{"formula": "Ti2NbSi", "sg": "Cmcm", "case": "(130) surface", "xc": "DFT (r2SCAN)", "surface energy [J/m²]": 2.16}